{"formula": "In2AlN3", "sg": "Cmc21", "xc": "an estimate of the branch point (r2SCAN+rVV10)", "branch-point energy relative to the valence band maximum [eV]": 1.55}